Crystal & Symmetry & Functional & Result & lab value \\
\hline
Ni6BP2 & I4/mmm & r²SCAN & density 7.18 g/cm³; energy above competing phases 62 meV/atom; cohesive energy 4.95 eV/atom; states at Fermi level 0.59 per eV per atom & - \\
CaIrAl & Cmcm, orthorhombic & r²SCAN & density 7.21 g/cm³; energy above competing phases 27 meV/atom; cohesive energy 4.99 eV/atom; states at Fermi level 0.42 per eV per atom & - \\
KLiBe2F6 & I41/a, tetragonal & r²SCAN+rVV10 & density 2.31 g/cm³; energy above competing phases 12 meV/atom; cohesive energy 4.96 eV/atom & - \\
Ni4PbSn & I4/mmm, tetragonal & r²SCAN & density 9.91 g/cm³; cohesive energy 4.11 eV/atom; states at Fermi level 0.691 per eV per atom & - \\
Ca5Ti2N10 & I4/mmm, tetragonal & r²SCAN & density 3.15 g/cm³; cohesive energy 5.04 eV/atom; states at Fermi level 0.06 per eV per atom & - \\
Sc4CuSb4 & P-43m, cubic & r²SCAN & density 5.67 g/cm³; energy above competing phases 44 meV/atom; cohesive energy 4.31 eV/atom; states at Fermi level 0.28 per eV per atom & - \\
MnP-type IrSi & Pnma & r²SCAN & density 12.95 g/cm³; energy above competing phases -28 meV/atom; cohesive energy 6.63 eV/atom; states at Fermi level 0.35 per eV per atom & density 13.065 g/cm³ (X-ray) \\
Th2SnTe & R-3m, rhombohedral & r²SCAN & density 9.05 g/cm³; cohesive energy 5.31 eV/atom; states at Fermi level 0.756 per eV per atom & - \\
MnCrO3 & R3, rhombohedral & r²SCAN+U & density 5.19 g/cm³ & - \\
Fe3PdPt2 & Cmmm & r²SCAN+rVV10 & density 13.45 g/cm³; energy above competing phases 3 meV/atom; cohesive energy 5.51 eV/atom; states at Fermi level 0.61 per eV per atom & - \\
MoSi2-type Ti2Zn & - & r²SCAN & density 5.55 g/cm³; energy above competing phases -5 meV/atom; cohesive energy 3.79 eV/atom; states at Fermi level 0.90 per eV per atom & - \\
MoCl3 & Pm-3m, cubic & r²SCAN+rVV10 & density 2.94 g/cm³; energy above competing phases 281 meV/atom; cohesive energy 3.47 eV/atom & MoCl3 (monoclinic): density 3.74 g/cm³ (298 K) \\